Computed values

DFT-r2SCAN predicts that intermetallic TaV₆Mo₂ (space group C2/m) has a Mo NQCC (absolute value) of 1.23 MHz and a Mo NQR frequency ν_NQR (highest line) of 0.332 MHz.
r2SCAN+rVV10 gives RbNaScCl5 (space group C2/c) a Na NQCC (absolute value) of 2.24 MHz, a Na NQR frequency ν_NQR (highest line) of 1.14 MHz, a V_zz(Sc) of 2.31 ×10²¹ V/m², a (V_xx − V_yy)/V_zz at the Sc site of 0.33, a Sc NQCC (absolute value) of 12.3 MHz and a Sc NQR frequency ν_NQR (highest line) of 2.61 MHz.
DFT-r2SCAN gives lanthanum scandium manganese germanide (LaScMnGe₂) (space group I4̄m2) a Sc NQCC (absolute value) of 5.94 MHz, a Sc NQR frequency ν_NQR (highest line) of 1.27 MHz, a V_zz(Mn) of -0.15 ×10²¹ V/m², a (V_xx − V_yy)/V_zz at the Mn site of 0.00, a Mn NQCC (absolute value) of 1.18 MHz and a Mn NQR frequency ν_NQR (highest line) of 0.355 MHz.
DFT-r2SCAN predicts that BaMgBe2(BO3)2F2 (space group P-3c1) has an O NQCC (absolute value) of 3.81 MHz, an O NQR frequency ν_NQR (highest line) of 1.04 MHz, a V_zz(F) of 4.72 ×10²¹ V/m² and a (V_xx − V_yy)/V_zz at the F site of 0.00.
DFT-r2SCAN gives bismuth titanium tantalum oxide (BiTi₂TaO₈) (space group C2/m) a Ti NQCC (absolute value) of 41.4 MHz, a Ti NQR frequency ν_NQR (highest line) of 8.83 MHz, a V_zz(Ta) of -10.7 ×10²¹ V/m², a (V_xx − V_yy)/V_zz at the Ta site of 0.38, a Ta NQCC (absolute value) of 823 MHz and a Ta NQR frequency ν_NQR (highest line) of 174 MHz.
r2SCAN+U predicts that Ca2Mn(BO3)2 (space group C2/m) has a Mn NQCC (absolute value) of 25.4 MHz, a Mn NQR frequency ν_NQR (highest line) of 7.33 MHz, a V_zz(B) of 2.69 ×10²¹ V/m², a (V_xx − V_yy)/V_zz at the B site of 0.11, a B NQCC (absolute value) of 2.64 MHz and a B NQR frequency ν_NQR (highest line) of 1.32 MHz.
DFT-r2SCAN gives tantalum ruthenium silicide (TaRuSi) (space group P6̄2m) a Ru NQCC (absolute value) of 31.3 MHz and a Ru NQR frequency ν_NQR (highest line) of 9.24 MHz.
r2SCAN+rVV10 gives InGaSeS (space group P3m1) a S NQCC (absolute value) of 16.5 MHz and a S NQR frequency ν_NQR (highest line) of 8.25 MHz.
DFT-r2SCAN gives intermetallic SrLa₈Co₄ (space group I4/m) a Co NQCC (absolute value) of 24.9 MHz and a Co NQR frequency ν_NQR (highest line) of 5.33 MHz.
DFT-r2SCAN gives intermetallic NbVGa₂ (space group P4/mmm) a V NQCC (absolute value) of 3.74 MHz, a V NQR frequency ν_NQR (highest line) of 0.802 MHz, a V_zz(Ga) of -8.09 ×10²¹ V/m², a (V_xx − V_yy)/V_zz at the Ga site of 0.28, a Ga NQCC (absolute value) of 33.4 MHz and a Ga NQR frequency ν_NQR (highest line) of 16.9 MHz.
DFT-r2SCAN predicts that MgGa2Al (space group P4/mmm) has a Ga NQCC (absolute value) of 11.9 MHz, a Ga NQR frequency ν_NQR (highest line) of 6.15 MHz, a V_zz(Al) of 0.42 ×10²¹ V/m², a (V_xx − V_yy)/V_zz at the Al site of 0.00, an Al NQCC (absolute value) of 1.49 MHz and an Al NQR frequency ν_NQR (highest line) of 0.448 MHz.
r2SCAN+rVV10 gives cesium manganese tin telluride (Cs₂MnSnTe₄) (space group Fddd) a Mn NQCC (absolute value) of 5.72 MHz, a Mn NQR frequency ν_NQR (highest line) of 1.67 MHz, a V_zz(Sn) of -0.30 ×10²¹ V/m², a (V_xx − V_yy)/V_zz at the Sn site of 0.70, a V_zz(Te) of 48.0 ×10²¹ V/m² and a (V_xx − V_yy)/V_zz at the Te site of 0.38.
DFT-r2SCAN gives Rh3Zn2In2 (space group C2/m) an In NQCC (absolute value) of 198 MHz and an In NQR frequency ν_NQR (highest line) of 32.8 MHz.
DFT-r2SCAN predicts that BaAgZnGa2 (space group I-4m2) has a Ga NQCC (absolute value) of 8.86 MHz and a Ga NQR frequency ν_NQR (highest line) of 4.46 MHz.
DFT-r2SCAN gives CaFe₂AsN (space group Cmcm) a N NQCC (absolute value) of 0.768 MHz and a N NQR frequency ν_NQR (highest line) of 0.583 MHz.
DFT-r2SCAN gives magnesium aluminum fluoride (MgAlF₅) (space group Immm) an Al NQCC (absolute value) of 2.74 MHz and an Al NQR frequency ν_NQR (highest line) of 0.823 MHz.
DFT-r2SCAN gives Sc₄InSbN₂ (space group P6̄m2) a Sb NQCC (absolute value) of 402 MHz, a Sb NQR frequency ν_NQR (highest line) of 121 MHz, a V_zz(N) of 0.15 ×10²¹ V/m², a (V_xx − V_yy)/V_zz at the N site of 0.00, a N NQCC (absolute value) of 0.074 MHz and a N NQR frequency ν_NQR (highest line) of 0.056 MHz.
DFT-r2SCAN gives InAl2N3 (space group Cmc21) an Al NQCC (absolute value) of 1.00 MHz and an Al NQR frequency ν_NQR (highest line) of 0.291 MHz.
DFT-r2SCAN gives strontium platinum germanide (Sr₂Pt₈Ge) (space group Amm2) a Ge NQCC (absolute value) of 40.1 MHz and a Ge NQR frequency ν_NQR (highest line) of 6.52 MHz.
DFT-r2SCAN gives strontium platinum indium germanide (Sr₂Pt₄In₃Ge) (space group P4̄m2) a Ge NQCC (absolute value) of 9.57 MHz and a Ge NQR frequency ν_NQR (highest line) of 1.59 MHz.
DFT-r2SCAN gives intermetallic YRhAl₂ (space group Cmcm) an Al NQCC (absolute value) of 8.10 MHz and an Al NQR frequency ν_NQR (highest line) of 2.41 MHz.
DFT-r2SCAN gives calcium magnesium platinum germanide (Ca₂MgPt₄Ge₃) (space group P4̄m2) a Mg NQCC (absolute value) of 0.341 MHz and a Mg NQR frequency ν_NQR (highest line) of 0.102 MHz.
r2SCAN+rVV10 gives potassium lithium copper iodide (KLi₂CuI₄) (space group I4̄2m) a Li NQCC (absolute value) of 0.133 MHz, a Li NQR frequency ν_NQR (highest line) of 0.067 MHz, a V_zz(Cu) of 0.48 ×10²¹ V/m², a (V_xx − V_yy)/V_zz at the Cu site of 0.00, a Cu NQCC (absolute value) of 2.57 MHz and a Cu NQR frequency ν_NQR (highest line) of 1.29 MHz.
DFT-r2SCAN predicts that intermetallic HfAuZn (space group P6̄m2) has a Zn NQCC (absolute value) of 24.9 MHz and a Zn NQR frequency ν_NQR (highest line) of 7.48 MHz.